Formula & Symmetry & Functional & Result \\
\hline
trigonal AlGa$_2$As$_3$ & P3m1 & PBEsol & conventional cell volume 136.6 Å³; number of formula units Z 1; volume per atom 22.77 Å³ \\
trigonal Ge$_3$Cl$_4$Br$_2$ & P$\bar{3}$m1 & r2SCAN+rVV10 & conventional cell volume (Z = 1) 238.4 Å³ \\
beta-nickel diarsenide & - & PBEsol & conventional cell volume 95.94 Å³; number of formula units Z 2 \\
NaCuSnS3 & Cmcm & r2SCAN+rVV10 & conventional cell volume 471.6 Å³; number of atoms in the cell 24; volume per atom 19.65 Å³ \\
orthorhombic VCuO$_3$ & Cmcm & r²SCAN & conventional cell volume 276.9 Å³; number of atoms in the cell 20 \\
trigonal Re$_3$S$_5$Se & P3m1 & rVV10 & conventional cell volume 170.4 Å³; number of atoms in the cell 9 \\
rhombohedral PdCo$_2$Fe$_5$ & R3m & PBEsol & conventional cell volume (hexagonal axes) 279.1 Å³; number of formula units Z 3 \\
rhombohedral Pt$_2$Rh$_3$ & R$\bar{3}$m & PBEsol & conventional cell volume (hexagonal axes, Z = 3) 211.9 Å³; volume per atom 14.12 Å³ \\
TlO(OH) & Pmn21 & r²SCAN & conventional cell volume (Z = 2) 90.40 Å³ \\
rhombohedral Al$_{10}$C$_3$N$_6$ & R3m & r²SCAN & conventional cell volume (hexagonal axes) 2462 Å³; number of formula units Z 12 \\
rhombohedral SnBeF$_4$ & R3 & r2SCAN+rVV10 & conventional cell volume (hexagonal axes, Z = 3) 260.3 Å³ \\
Cd6S3Se2Te & P31m & Stillinger-Weber (force field) & conventional cell volume (Z = 1) 326.1 Å³ \\
trigonal Hg$_2$PBr & P3m1 & PET-OMAD-S (machine-learned potential) & conventional cell volume 100.8 Å³; number of formula units Z 1 \\
tetragonal Cd$_2$TeS & P$\bar{4}$m2 & r2SCAN+D3(BJ) & conventional cell volume 118.5 Å³; number of formula units Z 1 \\
triclinic Ag$_2$SrGeS$_2$Se$_2$ & P1 & r²SCAN & conventional cell volume 387.4 Å³; number of formula units Z 2; volume per atom 24.21 Å³ \\
tetragonal Mn$_3$TaZr$_2$ & P4/mmm & optPBE-vdW & conventional cell volume (6 atoms) 93.47 Å³ \\
cubic Sc$_3$YO$_6$ & Ia$\bar{3}$ & HSEsol & conventional cell volume (Z = 8) 983.2 Å³; volume per atom 12.29 Å³ \\
monoclinic GaInB$_2$Sb$_4$ & Cm & PET-MAD-S 1.6 (machine-learned potential) & conventional cell volume (16 atoms) 390.1 Å³ \\
monoclinic BaSb$_2$ & P2$_1$/m & PET-OMat-S (machine-learned potential) & conventional cell volume 218.4 Å³; number of atoms in the cell 6; volume per atom 36.41 Å³ \\
orthorhombic Mn$_2$OCl$_2$ & Fddd & r2SCAN+U & conventional cell volume (Z = 8) 731.6 Å³; volume per atom 18.29 Å³ \\
ordered In$_{0.75}$Ga$_{0.125}$Al$_{0.125}$N & P3m1 & MACE-MPA-0 (machine-learned potential) & conventional cell volume (16 atoms) 235.5 Å³ \\
hexagonal Co$_3$TaSi$_2$ & P6/mmm & PBE & conventional cell volume 73.56 Å³; number of atoms in the cell 6 \\
cubic HfCa$_6$O$_8$ & Fm$\bar{3}$m & SevenNet-0 (machine-learned potential) & conventional cell volume 889.0 Å³; number of formula units Z 4 \\
Ga2S5 & C2/m & LDA & conventional cell volume 278.0 Å³; number of atoms in the cell 14 \\